formula & space group & functional & result \\
\hline
TbCuGeH$_{2}$ & P6$_{3}$/mmc & GGA-PBEsol & modulus of rigidity 86 GPa; Young's modulus of elasticity 206 GPa \\
C$_{8}$H$_{12}$I$_{2}$ & C2/c & r²SCAN+rVV10 & modulus of rigidity 4.7 GPa; Young's modulus of elasticity 12.1 GPa; Poisson ratio (ν) 0.27; crystallographic density D$_{x}$ 2.36 g/cm3; bulk modulus of elasticity 8.7 GPa; universal elastic anisotropy index 1.7 \\
GeAsSe & P$\bar{3}$m1 & r²SCAN+D4 & modulus of rigidity 19 GPa; Young's modulus of elasticity 46 GPa \\
zinc succinate & C2/c & r²SCAN & modulus of rigidity 7.8 GPa; Young's modulus of elasticity 19.9 GPa; Poisson ratio (ν) 0.28; crystallographic density D$_{x}$ 2.24 g/cm3; bulk modulus of elasticity 6.8 GPa; universal elastic anisotropy index 20 \\
Sr4AuBi2Sb2 & C2/m & r²SCAN+rVV10 & modulus of rigidity 13.2 GPa; Young's modulus of elasticity 35.2 GPa; Poisson ratio (ν) 0.33; crystallographic density D$_{x}$ 6.41 g/cm3; bulk modulus of elasticity 34.2 GPa; universal elastic anisotropy index 3.0 \\
MoRu$_{2}$ & C2/m & r²SCAN & modulus of rigidity 147 GPa; Young's modulus of elasticity 380 GPa; Poisson ratio (ν) 0.29; crystallographic density D$_{x}$ 11.6 g/cm3; bulk modulus of elasticity 306 GPa; universal elastic anisotropy index 0.07 \\
SrGdMnGaO$_{6}$ & P2$_{1}$ & r²SCAN+U & modulus of rigidity 96 GPa; Young's modulus of elasticity 246 GPa \\
Ag7Mg3Co7Pt3Au6O26 & R3 & r²SCAN+U & modulus of rigidity 58 GPa; Young's modulus of elasticity 155 GPa \\